Calculated properties

When CdBiO$_2$Cl (space group P2$_1$/m, No. 11) is calculated with r2SCAN meta-GGA, the cell volume V (Z = 2) is 190.1 Å³.

When InIr$_2$Zr (space group P4/mmm, No. 123) is calculated with GGA-PBEsol, the cell volume V is 67.32 Å³ and the number of formula units Z is 1.

We ran vdW-DF-C09 on Y4Sb3As (space group Pm-3m) and found that its cell volume V is 221.0 Å³, its number of atoms in the cell is 8 and its volume per atom is 27.62 Å³.

When Zr2IrNi3 (space group R-3m) is calculated with GGA-PBEsol, the cell volume V (hexagonal axes) is 256.4 Å³ and the number of formula units Z is 3.

We ran MACE-MPA-0 (machine-learned potential) on AlMn$_2$B$_2$ MAB phase (space group Cmmm, No. 65) and found that its cell volume V is 90.42 Å³ and its number of atoms in the cell is 10.

When Sn$_3$Ge$_4$Si$_2$C (space group Cm, No. 8) is calculated with MACE-MPA-0 (machine-learned potential), the cell volume V (20 atoms) is 465.1 Å³.

We ran GFN1-xTB (tight binding) on WSe$_3$ (space group Pm-3m, No. 221) and found that its cell volume V is 117.8 Å³ and its number of atoms in the cell is 4.

When Ge3Si3C2 (space group Cm) is calculated with HSE06 hybrid DFT, the cell volume V (16 atoms) is 247.0 Å³.

We ran HSE06 hybrid DFT on Ca$_3$MgO$_4$ (space group P-43m, No. 215) and found that its cell volume V is 128.7 Å³ and its number of formula units Z is 1.

When NbZrSr$_2$O$_6$ (space group P4/mmm, No. 123) is calculated with DFT-LDA, the cell volume V (Z = 1) is 132.4 Å³ and the volume per atom is 13.24 Å³.

When Mg$_2$Si$_2$PSbAs$_2$ (space group C2, No. 5) is calculated with HSE06 hybrid DFT, the cell volume V is 385.7 Å³ and the number of atoms in the cell is 16.

When AlGa$_2$N$_3$ (space group Cm, No. 8) is calculated with MACE-MPA-0 (machine-learned potential), the cell volume V (24 atoms) is 272.5 Å³.